First-principles data

K2NaAlP2 in Ibam, electrons by HSE06 + SOC -> maximum PF/τ at 300 K with a Seebeck coefficient of at least 100 μV/K in magnitude 7.4 ×10¹⁰ W/(m K² s)
Fe4CoAl, (110)-oriented film, ca. 8 Å thick by DFT-r2SCAN -> work function Φ 4.8 eV
Cs2ZnGe4S10 in I-4 by DFT-HSE06 -> computed direct band gap 3.94 eV, volumetric mass density 2.97 g cm⁻³, energy above the convex hull of competing phases 8 meV atom⁻¹
ordered Sr0.25Ca0.75O in Pm-3m, holes by r2SCAN + SOC -> S at carrier concentration 1e+18 cm⁻³ and T = 300 K 661 μV K⁻¹, S at carrier concentration 1e+19 cm⁻³ and T = 300 K 464 μV K⁻¹, S at carrier concentration 1e+20 cm⁻³ and T = 300 K 276 μV K⁻¹, S at carrier concentration 1e+21 cm⁻³ and T = 300 K 138 μV K⁻¹
LiNiMnO4 in Imma by r2SCAN+U -> E_form -1.7 eV/atom
HgF2(111) with a NiTe2(0001) overlayer by r2SCAN+rVV10 -> shortest interatomic distance across the interface 2.97 Å, interfacial dipole energy -1.58 eV
Ba2SrSiO in P4/mmm by r2SCAN+rVV10 -> principal EFG component V_zz at the Ba site -12.1 ×10²¹ V/m², asymmetry parameter of the electric field gradient at Ba 0.02, Ba NQCC (absolute value) 69.2 MHz, highest nuclear quadrupole resonance frequency of barium 34.6 MHz, principal EFG component V_zz at the Sr site -10.3 ×10²¹ V/m², asymmetry parameter of the electric field gradient at Sr 0.00
PtGe2 in Pnnm by DFT-PBEsol -> B_0 132 GPa
MoSe2(0001) with a RuSb2(010) overlayer by r2SCAN+rVV10 -> work of separation 0.35 J/m2, shortest interatomic distance across the interface 3.52 Å, interfacial dipole energy -0.04 eV
Ti3Zr on top of Al2O3 by r2SCAN with HSE06 band edges (remark: a learned potential made the glass; doubtful) -> p-type barrier height 4.767 eV
BeSeO4 in I-4 by r2SCAN+rVV10 -> volumetric mass density 3.38 g cm⁻³, energy above the convex hull of competing phases -57 meV atom⁻¹, cohesion energy 4.46 eV/atom
YCo4Si2 in P4_2/mnm by DFT-r2SCAN -> T_C 655 K, molecular-field ordering temperature 1030 K, θ_CW 1030 K, magnon bandwidth W 707 meV
A15 Ta3Sn, (211) slab, outermost layer Ta, subsurface TaSn by DFT-r2SCAN -> direction-averaged surface stress (tensile positive) 1.9 N/m
La2GeS5 in Pbam by DFT-r2SCAN -> C_abs/V of a small sphere in water (400–700 nm) 6.1 μm²/μm³, C_abs/V of a small sphere in water (700–1350 nm) 3.2 μm²/μm³
ZrVMoN3 in I4mm, with the lattice vectors of ZrTiMoN3 by SCAN (remark: doubtful: the cells may be in different spin or electronic states, so their differences needn't come from the stated change) -> density of states within about 0.2 eV of the Fermi energy 0.417 states/eV per atom
BP(110) with a Ni3N(0001) overlayer by r2SCAN+rVV10 -> shortest interatomic distance across the interface 2.02 Å, interfacial dipole energy -0.157 eV
trigonal K2SiH6 by r2SCAN+D4 -> directionally averaged hole effective mass (harmonic mean) 1.005 m_e
SnSe in Fmm2 by r2SCAN+rVV10 -> DOS(E_F) (with SOC) 0.05 per eV per atom
C24H16N2 in P-1 by r2SCAN+rVV10 -> electron effective mass m_e* along the c direction 0.62 m_e, effective mass of electrons at an angle of 13° to the crystallographic b axis 6.3 m_e, effective mass of conduction electrons along a direction inclined 10° to the reciprocal lattice vector a* 16 m_e
ScGeSbTe4 in Pnma, temperature: 900, bands: hse06, carriers: holes, doping: 19 by phonons at Γ and the response to a field (r2SCAN) -> DC dielectric constant specified in the AMSET settings 30.5, effective PO phonon energy ħω_PO 15 meV
SrPd2GaAl in P4/nmm, (100) slab, outermost layer SrPd2GaAl, subsurface SrPd2GaAl by DFT-r2SCAN -> work function Φ 3.7 eV
amorphous Ge–Sb–Se (5 at.% Ge, 17 at.% Sb and 78 at.% Se) by r2SCAN+rVV10 (remark: a learned potential made the glass; this method failed its lab check; its conductivities tend to be low) -> Allen-Feldman thermal conductivity at 600 K 0.138 W/mK
Si(111)/SiO2 interface with interstitial Cl, abrupt model, 0.49×10¹⁴/cm² by DFT-r2SCAN (remark: another sort of site lies lower; includes band bending; an idealized interface; this method failed its lab check) -> ΔV_dopant (electron energy, SiO2 − Si) 0.18 eV
K2Zn(CN)4 in Fd-3m by vdW-DF2 -> rigidity modulus μ of the isotropic aggregate 3.85 GPa, isotropic Young's modulus 10.8 GPa, effective isotropic Poisson ratio 0.408, elastic stiffness constant C11 26.8 GPa, elastic stiffness constant C12 16.1 GPa, elastic stiffness constant C13 16.1 GPa
Cu3Sn2Si3P6 in I-43m by DFT-r2SCAN -> elastic shear modulus 50 GPa, Young's modulus E 125 GPa
ordered Hg0.5Cd0.5GeO3 in C2/c by DFT-r2SCAN -> distance to the convex hull 1 meV atom⁻¹, cohesion energy 4.08 eV/atom, volumetric mass density 6.66 g cm⁻³, formation energy per atom including spin-orbit coupling -1.446 eV/atom
ZrNiIrSn in F-43m by DFT-r2SCAN -> C_abs/V of a small sphere in water (400–700 nm) 9.9 μm²/μm³, C_abs/V of a small sphere in water (700–1350 nm) 5.7 μm²/μm³
monolayer HfSe2 on CoSi2(111) by r2SCAN+rVV10 with HSE06 band edges (remark: this method failed a lab check: a barrier's change between two contacts, against spectra) -> n-type barrier height 0.288 eV, p-type barrier height 0.848 eV
Li6OTe2 in P-3m1 by DFT-PBEsol -> effective mass of electrons 0.61 m_e
InP, substitutional gallium impurity at the phosphorus site by DFT-HSE06 (remark: shallow levels aren't counted) -> maximum stable charge 4 e, minimum stable defect charge q -2 e
smithsonite (ZnCO3) by DD-r2SCANH with spin-orbit coupling -> computed band gap 7.7 eV
ordered Rb0.5K0.5Cl in R-3m by HSE06+BSE -> exciton binding energy (lowest direct state) 1.106 eV, lowest dipole-allowed exciton energy 5.182 eV, n(589 nm) with excitonic effects 1.683